{"formula": "orthorhombic Zr-Ta-Pt compound ZrTaPt8", "sg": "Cmmm", "xc": "SCAN", "remark": "doubtful: the k-mesh, or the interpolation on it, may be too coarse", "density of states within about 0.2 eV of the Fermi level [states/eV per atom]": 1.140}
{"formula": "hexagonal La-Ni-Al compound LaNiAl", "sg": "P-62m", "xc": "DFT-HSE06", "density of states within about 0.2 eV of the Fermi level [states/eV per atom]": 0.604}
{"formula": "trigonal MoZrSe3Te", "sg": "P3m1", "xc": "rVV10", "density of states within about 0.2 eV of the Fermi level [states/eV per atom]": 0.452}
{"formula": "rhombohedral ordered CdS0.25Se0.25Te0.5", "sg": "R-3m", "case": "at 1.5 GPa", "xc": "DFT-PBEsol", "density of states within about 0.2 eV of the Fermi level [states/eV per atom]": 0.278}
{"formula": "tetragonal Dy-Cu-Ga compound Dy2CuGa", "sg": "P4/mmm", "case": "-1.5% strain applied along the [001] axis", "xc": "LDA+U", "remark": "not the ground state", "density of states within about 0.2 eV of the Fermi level [states/eV per atom]": 0.871, "mean Fermi velocity [10⁵ m/s]": 2.638, "spin polarisation near the Fermi level [%]": 16.46, "largest spin moment on one atom [μB]": 5.024}
{"formula": "SrCu2O3", "sg": "Cmmm", "xc": "DFT-PBEsol", "density of states within about 0.2 eV of the Fermi level [states/eV per atom]": 0.307}
{"formula": "Ag2GaS3", "sg": "Cc", "case": "(010) surface, 6.0 Å film", "xc": "HISS", "density of states within about 0.2 eV of the Fermi level [states/eV per atom]": 0.530}
{"formula": "rhombohedral Sr2Ir3Ge (strontium iridium germanide)", "sg": "R-3m", "xc": "DFT-PBEsol", "density of states within about 0.2 eV of the Fermi level [states/eV per atom]": 0.698, "shear modulus (Hill average) [GPa]": 50.29, "Young's modulus (Hill average) [GPa]": 134.6, "elastic constant C11 [GPa]": 232.9, "elastic constant C12 [GPa]": 105.8, "elastic constant C13 [GPa]": 89.83}
{"formula": "orthorhombic Ge2Sn5C", "sg": "Pmm2", "xc": "DFT-HSE06", "density of states within about 0.2 eV of the Fermi level [states/eV per atom]": 0.123}
{"formula": "orthorhombic MgCd2SnO4 (magnesium cadmium tin oxide)", "sg": "Imm2", "xc": "rev-vdW-DF2", "density of states within about 0.2 eV of the Fermi level [states/eV per atom]": 0.018}
{"formula": "tetragonal U-Pt-Al compound UPt5Al2", "sg": "I4/mmm", "xc": "DFT-PBEsol", "density of states within about 0.2 eV of the Fermi level [states/eV per atom]": 1.004, "spin polarisation near the Fermi level [%]": 73.09, "largest spin moment on one atom [μB]": 1.725}
{"formula": "cubic gallium selenide", "sg": "F-43m", "xc": "PBEsol+D3(BJ)", "density of states within about 0.2 eV of the Fermi level [states/eV per atom]": 0.841, "mean Fermi velocity [10⁵ m/s]": 4.055, "energy relative to the I4/mmm structure [meV/atom]": 333.9}
{"formula": "NiAs-type SnPt", "case": "biaxially strained by -1.5% in the (0001) plane", "xc": "DFT-HSE06", "density of states within about 0.2 eV of the Fermi level [states/eV per atom]": 0.297, "mean Fermi velocity [10⁵ m/s]": 12.55, "energy relative to the unstrained cell [meV/atom]": 8.153, "mean in-plane stress, positive in tension [GPa]": -4.125}
{"formula": "In3O", "sg": "P6322", "xc": "WC", "density of states within about 0.2 eV of the Fermi level [states/eV per atom]": 0.223}
{"formula": "tetragonal Ir-Cu-Al compound Ir2CuAl", "sg": "P4mm", "xc": "DFT-r2SCAN", "density of states within about 0.2 eV of the Fermi level [states/eV per atom]": 0.733, "mean Fermi velocity [10⁵ m/s]": 3.569, "Drude plasma energy (mean over directions) [eV]": 5.114, "Drude plasma energy (in the basal plane) [eV]": 5.924, "Drude plasma energy (along c) [eV]": 2.877, "resistivity times mean free path, ρλ (mean over directions) [10⁻¹⁶ Ω m²]": 9.061}
{"formula": "tetragonal Ag-Co compound AgCo4", "sg": "I4/m", "case": "+3% equibiaxial strain in (001), other strain components zero", "xc": "DFT (LDA)", "density of states within about 0.2 eV of the Fermi level [states/eV per atom]": 1.063, "spin polarisation near the Fermi level [%]": -69.04, "largest spin moment on one atom [μB]": 1.669}